P63/mmc Ru(0001) on P-6m2 InSe(0001) by r²SCAN+rVV10 (remark: this method failed a lab check: work of separation) -> work of separation 1.12 J m⁻²
NiAl (110)–Al-terminated V2AlC (0001) interface by r²SCAN+rVV10 -> work of separation 3.08 J m⁻², W_adh (upper limit 2 × metal surface energy) 3.08 J m⁻², Young's contact angle 57.3 degrees, interfacial distance 2.16 angstrom
Pmmn CuTe (001) deposited on P2_1/c As2Se3 (010) by r²SCAN+rVV10 (remark: this method failed a lab check: work of separation) -> work of separation 0.27 J m⁻²
I-42d CuGaS2 (101) deposited on Cmc2_1 Ag2GeS3 (100) by r²SCAN+rVV10 -> work of separation 0.517 J m⁻², shortest interatomic distance across the interface 2.25 angstrom, interface dipole 0.0114 eV
Cr (110)–Ta-terminated ε-TaN-type TaN (0001) interface by r²SCAN+rVV10 -> work of separation 5.42 J m⁻², W_adh (upper limit 2 × metal surface energy) 5.42 J m⁻², Young's contact angle 43 degrees, interfacial distance 2.20 angstrom
Pnma MoO3 (100) deposited on Fddd RuGa2 (001) by r²SCAN+rVV10 -> work of separation 0.95 J m⁻², shortest interatomic distance across the interface 2.00 angstrom, interface dipole 1.72 eV
Cmcm Fe3Al2Si4 (001) deposited on P6_3/mmc LaSeF (0001) by r²SCAN+rVV10 (remark: this method failed a lab check: work of separation) -> work of separation 1.24 J m⁻²
Fm-3m HfN(100) on Pnma ZrPtGe(001) by r²SCAN+rVV10 -> work of separation 2.61 J m⁻², shortest interatomic distance across the interface 2.14 angstrom, work function of HfN minus that of ZrPtGe -2.49 eV